Task: estimate the r2SCAN with HSE06 band edges result for Hᵢ in trigonal Y₂O₂S (in the growth environment that most promotes this defect) (remark: further charges may be stable).
Answer: formation energy (charge +1, Fermi level at VBM) -0.44 eV and formation energy (charge -1, Fermi level at VBM) 3.98 eV

Task: estimate the r²SCAN result for SmB₂C₂ in P4/mbm, No. 127.
Answer: bare intraband plasma frequency ħω_p 5.20 eV, lowest unscreened intraband plasma energy over electric-field directions 5.10 eV, energy of the lowest plasmon mode 1.63 eV, optical transparency window width ΔE above the plasmon 0.00 eV, solar absorptance at zero transmittance 49 % and T_vis of a 10 nm film 65 %

Q: What does r2SCAN+rVV10 give for MnSnS2 in Pmn21?
A: The E_form is -0.8 eV per atom.

Task: estimate the r²SCAN result for Sr2CuAtO6 in C2/m.
Answer: V/N 13 A^3/atom

Task: estimate the r²SCAN result for La₂Pd₄Pt₂Si in I4/mmm, No. 139.
Answer: n(Pt 5d) per atom summed over filled states 9.0, mean energy of the filled platinum 5d states measured from the Fermi level -3.55 eV, n(Si 3p) per atom summed over filled states 2.9 and mean energy of the filled silicon 3p states measured from the Fermi level -4.07 eV

Q: What does r2SCAN+U give for Cs₂LiPuI₅ in Cmc2₁, No. 36?
A: The convex hull distance ΔE_hull is 0.0 meV/atom and the ρ is 4.55 g/cm^3.

Task: estimate the r2SCAN+rVV10 result for P213 PtAl(100) on Cmcm InPO4(011).
Answer: smallest cross-interface atomic separation 1.79 Å and interface dipole -1.33 eV

Q: What does r²SCAN give for KYP2O7 in Cmcm?
A: The n(O 2p) per atom summed over filled states is 5.0 and the centroid of the occupied O 2p PDOS (E_VBM = 0) is -2.50 eV.

Q: What does r²SCAN give for K2LiBP2O8 in P21/c?
A: The effective mass of electrons is 0.56 m_e.

Task: estimate the r2SCAN+rVV10 result for 34.2Al₂O₃·33.6SiO₂·32.2ZrO₂ glass (remark: a learned potential made the glass; this method failed its lab check; its conductivities tend to be low).
Answer: diffuson thermal conductivity (Allen-Feldman) at room temperature 1.02 W/(m K) and thermal diffusivity κ/(ρc) at room temperature 0.452 mm²/s

Q: What does r2SCAN+rVV10 give for RbAm₂Cl₈ in C2/m, No. 12?
A: The ⟨V_Bader⟩(Rb) is 26.5 Å3, the ⟨V_Bader⟩(Am) is 18.2 Å3 and the ⟨V_Bader⟩(Cl) is 27.4 Å3.

Task: estimate the r²SCAN result for CrNi7 in Fm-3m.
Answer: mean Bader charge on chromium atoms 0.80 e and mean Bader charge on nickel atoms -0.11 e

Task: estimate the r²SCAN result for Fe2CoPt5 in Pbam (remark: metallic, and in good metals electrons carry most of the heat).
Answer: bulk/shear modulus ratio 2.44, speed of sound (longitudinal) 4.66 km/s, transverse wave speed c_T 2.40 km/s, average sound velocity 2.69 km/s, Θ_D 331 K and theoretical minimum κ_L 0.90 W/(m K)

Q: What does HSE06 give for Hg₂SnS in P2₁/m, No. 11?
A: The calculated electronic band gap is 0.0 eV.

Q: What does r²SCAN give for Ba₄Sr₅Ca₃ in P-1, No. 2?
A: The E_form is 0.0 eV per atom.

Q: What does r2SCAN with HSE06 band edges give for Al_{Mg} in Cu₂MgSiSe₃S in Cm, No. 8?
A: The number of unpaired electrons per defect of charge +1 is 0.00, the number of unpaired electrons per defect of charge 0 is 1 and the number of unpaired electrons per defect of charge -1 is 0.00.